First-principles data

Task: estimate the r2SCAN+rVV10 result for β-TeO3 (0001) grown on hexagonal WSe2 (0001).
Answer: work of separation 0.638 J/m², shortest distance across 1.68 Å and interface dipole 3.05 eV

Task: estimate the r2SCAN with HSE06 band edges result for a tin atom occupying an antimony lattice site (Sn_{Sb}) in zirconium rhodium antimonide (ZrRhSb) in F-43m, cubic (at the defect's most favorable μ limit).
Answer: formation energy with Fermi level at valence band top (charge 0) 0.29 eV and formation energy with Fermi level at valence band top (charge -1) 0.31 eV

Q: What does r2SCAN meta-GGA give for vanadium cobalt oxide (V3Co3O) in Fd-3m, cubic?
A: The net magnetic moment is 1.14 μB/atom.

Q: What does r2SCAN+U give for titanium vanadium molybdenum oxide (TiVMo2O6) in R3, rhombohedral?
A: The electron mass (in the ab plane) is 8.7 m_e and the electron mass (along c) is 9.8 m_e.

Q: What does r2SCAN meta-GGA give for CdNpF6 in R-3?
A: The theoretical least direct gap is 2.06 eV and the theoretical band gap with spin-orbit coupling is 1.90 eV.

Task: estimate the DFT-LDA result for manganese cobalt nickel telluride (MnCoNi2Te8) in C2/m, monoclinic (remark: not the ground state; doubtful: it includes the strain energy of another functional's geometry).
Answer: formation energy -0.19 eV/atom

Q: What does HSE06 + spin-orbit coupling give for hole-type charge carriers in PdSe6Br2 in P-1, triclinic?
A: The Seebeck coefficient at 300 K (doping 1e+18 per cm³) is 549 μV/K, the Seebeck coefficient at 300 K (doping 1e+19 per cm³) is 352 μV/K, the Seebeck coefficient at 300 K (doping 1e+20 per cm³) is 169 μV/K and the Seebeck coefficient at 300 K (doping 1e+21 per cm³) is 56 μV/K.

Task: estimate the r2SCAN meta-GGA result for potassium thallium silver fluoride (KTlAgF6) in C2, monoclinic.
Answer: Curie Weiss temperature 1.0 K

Task: estimate the r2SCAN+rVV10 result for the (110) surface of KAlTe2 in I4/mcm (ending in half a plane of K over Te).
Answer: tensile surface stress averaged over directions 0.1 N/m

Task: estimate the r2SCAN+rVV10 with HSE06 band edges result for monoclinic GeS2 (001) on orthorhombic Ag2BaSnS4 (010).
Answer: valence offset (film less substrate) -1.88 eV and conduction offset (film less substrate) 0.26 eV

Q: What does DFT (PBEsol) give for orthorhombic CaVO3 in Pnma, orthorhombic?
A: The shear modulus is 106 GPa and the Young's modulus is 271 GPa.

Task: estimate the r2SCAN shifted to the HSE06 gap result for lanthanum lutetium oxide in R-3c, rhombohedral.
Answer: refractive index at 589 nm (across c) 2.08 and refractive index at 589 nm (along c) 1.98

Q: What does DFT (PBEsol) give for Ga3Al3P4Sb2 in Pmm2, orthorhombic?
A: The longitudinal speed of sound in a polycrystal is 5.652 km/s, the transverse speed of sound in a polycrystal is 3.216 km/s and the elastic Debye temperature is 375.4 K.

Q: What does r2SCAN meta-GGA give for the Th-Pt compound Th3Pt in Cmcm, orthorhombic?
A: The states at the Fermi level is 1.05 per eV per atom.

Task: estimate the r2SCAN meta-GGA result for BaCaMgCd6P6 in P312.
Answer: density 5.09 g/cm³, energy above competing phases 60 meV/atom and cohesive energy 2.73 eV/atom

Task: estimate the r2SCAN meta-GGA result for Sr5Si2Bi in I4/mcm, tetragonal.
Answer: nearest neighbours (Si–Si) 2.57 Å, nearest neighbours (Sr–Si) 3.23 Å and nearest neighbours (Sr–Bi) 3.55 Å

Task: estimate the r2SCAN meta-GGA result for the Zr-Rh-Zn compound Zr6RhZn in R-3, rhombohedral.
Answer: field gradient Vzz (Zn) 0.08 ×10²¹ V/m², field gradient's asymmetry (Zn) 0.00, quadrupole coupling size (Zn) 0.242 MHz and highest NQR line (Zn) 0.073 MHz

Q: What does r2SCAN meta-GGA give for Na3OI in Pm-3m, cubic?
A: The energy above hull is 0.0 meV/atom, the cohesive energy is 2.89 eV/atom, the density is 3.46 g/cm³ and the formation energy with spin-orbit coupling is -1.422 eV/atom.

Q: What does r2SCAN meta-GGA give for CuInSi2O6 in C2/c?
A: The net magnetic moment is 0.00 μB/atom.

Task: estimate the r2SCAN meta-GGA result for calcium nickel arsenide (CaNi2As2) in I4/mmm, tetragonal.
Answer: states at the Fermi level 0.46 per eV per atom

In the lab, Sn (Fd-3m) shows a Debye temperature of 210 K (gray).
Q: What does r2SCAN meta-GGA give for alpha-Sn in Fd-3m?
A: The highest phonon frequency is 189 cm-1, the mean phonon frequency is 121 cm-1, the Debye temperature of the mean phonon frequency is 233 K, the widest phonon gap is 0 cm-1, the zero point energy is 22.5 meV/atom and the isochoric specific heat at 298 K is 0.203 J/(g K).

Q: What does r2SCAN + spin-orbit coupling give for hole-type charge carriers in yttrium orthoscandate in Imma, orthorhombic?
A: The Seebeck coefficient at 300 K (doping 1e+18 per cm³) is 532 μV/K, the Seebeck coefficient at 300 K (doping 1e+19 per cm³) is 335 μV/K, the Seebeck coefficient at 300 K (doping 1e+20 per cm³) is 155 μV/K and the Seebeck coefficient at 300 K (doping 1e+21 per cm³) is 49 μV/K.

Q: What does r2SCAN-L give for molybdenum(IV) sulfide in R-3m, rhombohedral?
A: The theoretical band gap is 0.00 eV.

Q: What does r2SCAN with HSE06 band edges give for VH2 on β-Ga2O3(001) (remark: this method failed its lab check)?
A: The electron barrier is 0.22 eV and the hole barrier is 3.97 eV.

Q: What does r2SCAN with HSE06 band edges give for a dysprosium atom occupying a barium lattice site (Dy_{Ba}) in double perovskite Ba2MgMoO6 (remark: further charges may be stable)?
A: The zero phonon line (hole capture at charge 0) is 2.70 eV, the relaxation energy (hole capture at charge 0) is 0.84 eV, the mean phonon energy (hole capture at charge 0) is 74 meV, the lower bound on the Huang Rhys factor (hole capture at charge 0) is 11.4, the classical barrier to nonradiative capture (hole capture at charge 0) is 1.03 eV and the emission peak if radiative (hole capture at charge 0) is 1.86 eV.

Q: What does vdW-DF3-opt2 give for orthorhombic perovskite potassium niobium oxide (+1.12% shear deformation between [001] and [100])?
A: The energy relative to the unstrained cell is 0.322 meV/atom and the shear stress is 0.862 GPa.

Task: estimate the r2SCAN+rVV10 result for cobalt platinum selenide (Co3PtSe8) in C2/m, monoclinic.
Answer: unscreened plasma energy of free electrons 3.84 eV, least unscreened plasma energy over polarisations 2.94 eV, lowest plasmon 21.62 eV, sunlight absorbed by an opaque piece 47 %, daylight through a 10 nm film 26 % and width of hyperbolic range 0.00 eV

Task: estimate the HSE06 + spin-orbit coupling result for mobile electrons in GeSb4S7 in P21/m, monoclinic.
Answer: highest power factor over relaxation time (300 K) 5.6 ×10¹⁰ W/(m K² s), highest power factor over relaxation time (600 K) 11 ×10¹⁰ W/(m K² s) and highest power factor over relaxation time (900 K) 16 ×10¹⁰ W/(m K² s)

Q: What does r2SCAN+rVV10 give for C13H11ClO3 in P21, monoclinic?
A: The theoretical band gap is 2.41 eV.

Q: What does r2SCAN meta-GGA give for the La-Mg-Zn compound La4MgZn5 in P4/mmm, tetragonal?
A: The shear modulus is 21.0 GPa, the Young's modulus is 55.1 GPa, the Poisson ratio is 0.31, the density is 6.08 g/cm³, the hydrostatic bulk modulus is 48.7 GPa and the universal anisotropy index is 0.75.

Q: What does DD-RSH-CAM give for C4O2Se4 in P21/c (+0.75% biaxial strain in the (010) plane)?
A: The theoretical band gap is 4.68 eV.

Q: What does r2SCAN meta-GGA give for Sc3Te2Se in R-3m, rhombohedral?
A: The shear modulus is 42 GPa and the Young's modulus is 106 GPa.